First-principles data

orthorhombic TiNb$_2$C$_2$ [Immm, #71] by PBEsol+DMFT → electronic specific heat coefficient 5.980 mJ/(mol K²)
orthorhombic Rh$_6$Cu$_3$Sn$_2$Si [Immm, #71] by PBEsol+DMFT → electronic specific heat coefficient 13.68 mJ/(mol K²)
tetragonal Co$_5$Sb$_4$ [I4/m, #87] by PBEsol+DMFT → electronic specific heat coefficient 41.787 mJ/(mol K²)
orthorhombic TiNiGeSi(100) surface [Pmn2$_1$, #31], thickness t = 3.8 Å by PBEsol+DMFT → electronic specific heat coefficient 5.624 mJ/(mol K²)
rhombohedral Sc$_2$Ru$_3$Ni [R$\bar{3}$m, #166] by PBEsol+DMFT → electronic specific heat coefficient 9.228 mJ/(mol K²)
rhombohedral RuCoNi$_2$ [R$\bar{3}$m, #166] by PBEsol+DMFT → electronic specific heat coefficient 47.32 mJ/(mol K²)
hexagonal V$_4$N$_2$PAs [P$\bar{6}$m2, #187] by PBEsol+DMFT → electronic specific heat coefficient 17.352 mJ/(mol K²)
orthorhombic Zr$_2$CoNi [Amm2, #38] by PBEsol+DMFT → electronic specific heat coefficient 8.968 mJ/(mol K²)
RhCo, (110)-oriented film, slab thickness ca. 9 Å, Miller indices {100} referred to the underlying cubic lattice by PBEsol+DMFT → electronic specific heat coefficient 25.34 mJ/(mol K²)
cubic Rh$_2$ZnAl [Fm$\bar{3}$m, #225] by PBEsol+DMFT → electronic specific heat coefficient 2.820 mJ/(mol K²)
orthorhombic Y$_4$Co$_3$Zn [Pmm2, #25], +0.5% equibiaxial strain in (010) by PBEsol+DMFT → electronic specific heat coefficient 38.960 mJ/(mol K²)
WCo [R-3m], (10-10) surface, 4.6 Å film by PBEsol+DMFT → electronic specific heat coefficient 10.420 mJ/(mol K²)
monoclinic Pd$_8$SbTe$_2$ [C2/m, #12] by PBEsol+DMFT → electronic specific heat coefficient 10.29 mJ/(mol K²)
Ni3Au4 [I4/mmm], -1.2% uniaxial strain along [100] by PBEsol+DMFT → electronic specific heat coefficient 35.721 mJ/(mol K²)
orthorhombic Rh$_3$Co$_4$Ti [Pmm2, #25] by PBEsol+DMFT → electronic specific heat coefficient 74.808 mJ/(mol K²)
tetragonal LuNiC$_2$ [P4/nmm, #129] by PBEsol+DMFT → electronic specific heat coefficient 4.228 mJ/(mol K²)